Calculated properties

Within r²SCAN, PdPb3 in Cmce is found to have a calculated density of 11.57 g/cm³, a formation energy ΔE_cp relative to the most competing phases of 0 meV per atom, an E_coh of 3.32 eV/atom and a N(E_F) of 0.43 per eV per atom.

Within r²SCAN, monoclinic barium aluminum pentafluoride in P21 is found to have a calculated density of 4.64 g/cm³, a formation energy ΔE_cp relative to the most competing phases of -2 meV per atom and an E_coh of 5.50 eV/atom. Measurements on BaAlF5 (α, orthorhombic, P212121) find a density of 4.53 g/cm³ (powder).

Within r²SCAN, monoclinic PbBiO2F in Pm is found to have a calculated density of 8.48 g/cm³, a formation energy ΔE_cp relative to the most competing phases of 23 meV per atom and an E_coh of 3.98 eV/atom.

tetragonal Ba2CeMoSe6 in P4/mmm was studied in GGA-PBEsol, where its calculated density equals 5.659 g/cm³, its average nearest-neighbor distance equals 2.775 Å, its unit cell dimension a equals 5.271 Å, its c lattice constant equals 10.40 Å and its average distance from the Se site to its first coordination shell equals 2.601 Å.